When CdK2Te4Zn2 in C2/m is calculated with HSE06, the theoretical E_g (direct) is 1.64 eV, the theoretical band-gap energy (incl. SOC) is 1.64 eV and the theoretical direct band gap with SOC is 1.64 eV.

When BiF3IK in C2/m is calculated with HSE06, the theoretical E_g (direct) is 4.02 eV, the theoretical band-gap energy (incl. SOC) is 2.99 eV and the theoretical direct band gap with SOC is 3.13 eV.

When K2S2SeTi in C2/c is calculated with HSE06, the theoretical E_g (direct) is 2.25 eV and the theoretical band-gap energy (incl. SOC) is 2.05 eV.

We ran r²SCAN on In3LaO6 in P2_1/m and found that its theoretical E_g (direct) is 2.42 eV.

We ran HSE06 on Sn2O3 in R-3 and found that its theoretical E_g (direct) is 3.48 eV.

We ran HSE06 on Rb2Bi2US6 in C2/m and found that its theoretical E_g (direct) is 2.69 eV.

We ran HSE06 on MnS6Sb2Tl3 in P-1 and found that its theoretical E_g (direct) is 0.74 eV and its theoretical band-gap energy (incl. SOC) is 0.52 eV.

When AsCMnNa2O7 in P2_1/m is calculated with HSE06, the theoretical E_g (direct) is 2.60 eV.

In experiments on GaN (P63mc), the band gap is 3.44 eV (hexagonal, 298 K). We ran HSE06 on alpha-gallium mononitride and found that its theoretical E_g (direct) is 3.20 eV.

We ran r²SCAN on CaCTeO5 in Pbca and found that its theoretical E_g (direct) is 4.49 eV and its theoretical band-gap energy (incl. SOC) is 4.45 eV.

When CeRbSe3Zn in Cmcm is calculated with HSE06, the theoretical E_g (direct) is 3.06 eV.

When Cl3Cs2Tl in R-3c is calculated with r2SCAN+rVV10, the theoretical E_g (direct) is 4.02 eV and the theoretical band-gap energy (incl. SOC) is 3.35 eV.

We ran r²SCAN on Er4O26S4Te4 in P-1 (remark: 4f levels left out) and found that its theoretical E_g (direct) is 4.26 eV, its theoretical band-gap energy (incl. SOC) is 4.22 eV and its theoretical direct band gap with SOC is 4.22 eV.

When O6Pb2SbY in C2/m is calculated with r²SCAN, the theoretical E_g (direct) is 2.86 eV and the theoretical band-gap energy (incl. SOC) is 2.42 eV.

When O3RhTb in P2_1/m is calculated with HSE06 (remark: 4f levels left out), the theoretical E_g (direct) is 2.58 eV and the theoretical band-gap energy (incl. SOC) is 2.53 eV.

When Sr3Al2O6 (Pa-3) is measured, the band gap is 6.3 eV. We ran HSE06 on Sr3Al2O6 in R-3c and found that its theoretical E_g (direct) is 5.04 eV.